SrNiRhAl$_{5}$ [Imm2] | r2SCAN | energy above hull: 26 meV/atom | cohesive energy: 4.34 eV/atom | states at Fermi level: 0.39 per eV per atom | unenhanced Sommerfeld coefficient: 7.44 mJ/(mol K²) | density: 4.42 g/cm³
face-centered cubic silver (Ag) | r2SCAN | energy above hull: 0.0 meV/atom | cohesive energy: 2.87 eV/atom | states at Fermi level: 0.26 per eV per atom | unenhanced Sommerfeld coefficient: 0.61 mJ/(mol K²) | density: 10.36 g/cm³; vs expt.: cohesive energy = 284.9 kJ/mol (heat of sublimation), Sommerfeld coefficient = 0.67 mJ/(mol K²) (low-temperature calorimetry), density = 10.49 g/cm³ (at STP)
Y$_{2}$Fe$_{2}$CGe$_{2}$ [C2/m] | PBEsol+DMFT | electronic heat capacity coefficient γ: 9.891 mJ/(mol K²)
FePSe [P2$_{1}$/c] | r2SCAN | vibrational entropy (50 K): 1.8 J/(mol K) | vibrational entropy (100 K): 11.7 J/(mol K) | vibrational entropy (200 K): 39.9 J/(mol K) | vibrational entropy (298 K): 63.9 J/(mol K) | vibrational entropy (600 K): 111.9 J/(mol K) | vibrational entropy (1000 K): 149.4 J/(mol K)
Sr2Rh4AgSn3 [P-4m2] | r2SCAN | energy above hull: 30 meV/atom | cohesive energy: 4.35 eV/atom | states at Fermi level: 0.40 per eV per atom | unenhanced Sommerfeld coefficient: 9.4 mJ/(mol K²) | density: 8.01 g/cm³ | formation energy with spin-orbit coupling: -0.548 eV/atom
AgSe$_{6}$I$_{2}$ [P$\bar{1}$] | r2SCAN+rVV10 | energy above hull: 28 meV/atom | cohesive energy: 2.51 eV/atom | states at Fermi level: 0.53 per eV per atom | unenhanced Sommerfeld coefficient: 11.16 mJ/(mol K²) | density: 5.35 g/cm³ | formation energy with spin-orbit coupling: -0.037 eV/atom
Yb$_{2}$Ni$_{12}$P$_{7}$ [P$\bar{6}$] | r2SCAN | energy above hull: 0.0 meV/atom | cohesive energy: 4.76 eV/atom | states at Fermi level: 0.76 per eV per atom | unenhanced Sommerfeld coefficient: 37.4 mJ/(mol K²) | density: 8.29 g/cm³ | formation energy with spin-orbit coupling: -0.784 eV/atom; vs expt.: Sommerfeld coefficient = 399 mJ/(mol K²) (Zr2Fe12P7 type, heavy-fermion compound)
Cu$_{6}$InO$_{8}$ [Fm$\bar{3}$m] | r2SCAN, harmonic | ratio of the lowest phonon gap's upper edge to its lower (1 if there is no gap) by r2SCAN: 1 | zero-point energy by r2SCAN: 64.0 meV per atom | vibrational entropy at 298 K by r2SCAN: 290 J/(mol K)
BaAg6Al4 [P-6m2] | r2SCAN | energy above hull: 73 meV/atom | cohesive energy: 3.18 eV/atom | states at Fermi level: 0.42 per eV per atom | unenhanced Sommerfeld coefficient: 11.0 mJ/(mol K²) | density: 6.84 g/cm³
MnTe$_{2}$ (manganese ditelluride) [Pnnm] | r2SCAN | energy above hull: 26 meV/atom | cohesive energy: 2.97 eV/atom | states at Fermi level: 0.15 per eV per atom | unenhanced Sommerfeld coefficient: 1.05 mJ/(mol K²) | density: 6.02 g/cm³ | formation energy with spin-orbit coupling: -0.372 eV/atom; vs expt.: MnTe2 (Pa-3): density = 6.15 g/cm³ (from lattice constant); MnTe2 (cubic, Pa-3): formation enthalpy = -123.4 kJ/mol (298 K)
YTiGe [I4/mmm], (100) surface, 8.0 Å film | PBEsol+DMFT | electronic heat capacity coefficient γ: 13.920 mJ/(mol K²)
Co2Ni9Pd [P4/mmm] | r2SCAN | energy above hull: 29 meV/atom | cohesive energy: 4.60 eV/atom | states at Fermi level: 1.08 per eV per atom | unenhanced Sommerfeld coefficient: 30.6 mJ/(mol K²) | density: 9.47 g/cm³